DFT results

Q: What does DFT (r2SCAN) give for Ni3Al2Si3 [R-3m]?
A: The unit cell volume (hexagonal axes) is 309.4 Å³ and the number of formula units Z is 3.

Task: estimate the DFT (PBEsol) result for hexagonal Zr2Al3C4 [P63/mmc].
Answer: unit cell volume (18 atoms) 213.2 Å³

Q: What does r2SCAN+U+rVV10 give for orthorhombic Cu2FeO4 [Imma]?
A: The unit cell volume (Z = 4) is 283.4 Å³ and the volume per atom is 10.12 Å³.

Task: estimate the DFT (PBEsol) result for tetragonal Sr2TiSnO6 [I4/m].
Answer: unit cell volume (Z = 2) 249.4 Å³

Q: What does B3LYP give for trigonal Cd3Zn3S2Se4 [P3m1]?
A: The unit cell volume is 312.3 Å³ and the number of formula units Z is 1.

Q: What does DFT (PBEsol) give for orthorhombic CoAl4 [Ccce]?
A: The unit cell volume (20 atoms) is 323.3 Å³.

Task: estimate the DFT (r2SCAN) result for MgIn5Sn2 [Pbam].
Answer: unit cell volume 410.2 Å³, number of formula units Z 2 and volume per atom 25.64 Å³

Task: estimate the r2SCAN+rVV10 result for Cs2AgBiCl6 double perovskite [Fm-3m].
Answer: unit cell volume (Z = 4) 1232 Å³

Task: estimate the MACE-MPA-0 (machine-learned potential) result for CdTiTa [P4/nmm].
Answer: unit cell volume 113.5 Å³, number of formula units Z 2 and volume per atom 18.92 Å³

Task: estimate the MACE-MPA-0 (machine-learned potential) result for HfInSeS [R3m].
Answer: unit cell volume (hexagonal axes) 311.1 Å³, number of formula units Z 3 and volume per atom 25.92 Å³

Q: What does hybrid DFT (HSE06) give for Sr3C [Cmme]?
A: The unit cell volume (Z = 4) is 602.7 Å³.

Q: What does vdW-DF-cx give for AlB2-type UB2?
A: The unit cell volume (3 atoms) is 32.73 Å³.

Task: estimate the LAK result for monoclinic K2FeGe3Se8 [P21].
Answer: unit cell volume (Z = 4) 1702 Å³

Task: estimate the DFT-LDA result for fluorite-type PtSn2.
Answer: unit cell volume 261.7 Å³ and number of atoms in the cell 12

Q: What does PBE+D3(BJ) give for V3TiS4Se4 [P-6m2]?
A: The unit cell volume is 220.1 Å³ and the number of formula units Z is 1.

Q: What does DFT-LDA give for monoclinic AlInSi2O7 [C2]?
A: The unit cell volume (Z = 2) is 231.2 Å³.